We ran PBE on the neutral W_Se defect in hexagonal WMoSe2S2 in #187 (24 atoms per supercell, pure elements as reference) (remark: doubtful: it includes the strain energy of another functional's geometry) and found that its ΔEf is 5.57 eV.
We ran RPBE on the neutral Ru_Ge defect in rhombohedral Ru4GeSi3 in #146 (32 atoms per supercell, pure elements as reference) (remark: doubtful: it includes the strain energy of another functional's geometry) and found that its ΔEf is 1.94 eV.
When a neutral C vacancy in GeSi4C in P3m1 (24-atom cell, from the pure elements) is calculated with PBEsol, the ΔEf is -1.18 eV.
When a neutral Cd vacancy in CsLiCdS2 in I-4m2 (Cd-rich) is calculated with r2SCAN+rVV10, the ΔEf is 3.50 eV.
We ran rVV10 on the neutral Y_i defect in rhombohedral YAlO3 (yttrium aluminum oxide) in #155 (40 atoms per supercell, pure elements as reference) (remark: doubtful: it includes the strain energy of another functional's geometry) and found that its ΔEf is 4.67 eV.
When the neutral O_i defect in monoclinic InGaAl2O6 (indium gallium aluminum oxide) in #8 (30 atoms per supercell, pure elements as reference) is calculated with MACE-MPA-0 (machine-learned potential), the ΔEf is 1.79 eV.
We ran PET-OMat-S (machine-learned potential) on the neutral Mo_Ta defect (site 1 of 2) in trigonal TaMoN2 (tantalum molybdenum nitride) in #156 (32 atoms per supercell, pure elements as reference) and found that its ΔEf is 0.74 eV.
We ran r²SCAN on the neutral V_O defect (next to 6 Mg) in trigonal Mg2ZnO3 (magnesium zinc oxide) in #164 (24 atoms per supercell, pure elements as reference) (remark: doubtful: it includes the strain energy of another functional's geometry) and found that its ΔEf is 7.35 eV.
When the neutral H_i defect in triclinic Mg5Zn2O7 (magnesium zinc oxide) in #2 (28 atoms per supercell, pure elements as reference) is calculated with PBE, the ΔEf is 2.95 eV.
When the neutral V_Cl defect in cubic Tl3InCl4 (thallium indium chloride) in #229 (Cl-rich limit) is calculated with r2SCAN+rVV10, the ΔEf is 3.35 eV.
We ran LDA on a neutral Sn vacancy (next to 3 S and 3 Te) in Sn2S2SeTe in P3m1 (24-atom cell, from the pure elements) (remark: doubtful: it includes the strain energy of another functional's geometry) and found that its ΔEf is 2.06 eV.
We ran MACE-MPA-0+D3(BJ) (machine-learned potential) on a neutral N vacancy in Ge3N4 in I-43d (28-atom cell, Ge-rich) and found that its ΔEf is 1.69 eV.
When the neutral Li_i defect in monoclinic MgZn3O4 (magnesium zinc oxide) in #6 (32 atoms per supercell, pure elements as reference) is calculated with PBE+D3 (remark: doubtful: it includes the strain energy of another functional's geometry), the ΔEf is -0.13 eV.
We ran PET-OMat-S (machine-learned potential) on the neutral V_O defect (site 1 of 3) in triclinic Ga2O3 (gallium oxide) in #2 (Ga-rich limit, 30-atom supercell) and found that its ΔEf is 0.80 eV.
We ran MACE-MPA-0 (machine-learned potential) on the neutral V_Te defect (site 7 of 7) in trigonal GeBi2Sb2Te7 in #156 (48 atoms per supercell, pure elements as reference) (remark: doubtful: it includes the strain energy of another functional's geometry) and found that its ΔEf is 1.34 eV.
We ran PBEsol+D3 on the neutral V_K defect in rhombohedral KRbSn2O3 (potassium rubidium tin oxide) in #166 (28 atoms per supercell, pure elements as reference) (remark: doubtful: it includes the strain energy of another functional's geometry) and found that its ΔEf is 3.19 eV.
When the neutral V_Mo defect (site 3 of 3) in trigonal TaMo7N8 (tantalum molybdenum nitride) in #156 (32 atoms per supercell, pure elements as reference) is calculated with PET-MAD-S 1.6 (machine-learned potential), the ΔEf is 0.49 eV.
We ran PBEsol on the neutral V_Si defect (site 2 of 4) in monoclinic GeSi2 in #12 (Si-rich limit, 36-atom supercell) (remark: doubtful: it includes the strain energy of another functional's geometry) and found that its ΔEf is 2.81 eV.
When the neutral V_O defect (site 5 of 5) in triclinic La4Y2O9 (lanthanum yttrium oxide) in #2 (30 atoms per supercell, pure elements as reference) is calculated with PBE (remark: doubtful: it includes the strain energy of another functional's geometry), the ΔEf is 5.91 eV.
We ran PBEsol on the neutral V_Pd defect in tetragonal PdNiGe (palladium nickel germanide) in #129 (24 atoms per supercell, pure elements as reference) and found that its ΔEf is 1.56 eV.
We ran PBEsol on the neutral V_O defect (site 4 of 7) in orthorhombic K3B2Ta2NbO12 in #38 (40 atoms per supercell, pure elements as reference) and found that its ΔEf is 5.75 eV.
We ran MACE-MPA-0 (machine-learned potential) on a neutral Te vacancy (site 2 of 3) in Mo2SeTe3 in P3m1 (24-atom cell, from the pure elements) (remark: doubtful: it includes the strain energy of another functional's geometry) and found that its ΔEf is 2.34 eV.
We ran PBE on the neutral Zn_Mg defect in trigonal MgZnO2 (magnesium zinc oxide) in #156 (36 atoms per supercell, pure elements as reference) (remark: doubtful: it includes the strain energy of another functional's geometry) and found that its ΔEf is 2.24 eV.
When a neutral Na-on-Hg antisite in Na2HgO2 in I4/mmm (25-atom cell, from the pure elements) is calculated with PBEsol (remark: doubtful: it includes the strain energy of another functional's geometry), the ΔEf is 0.96 eV.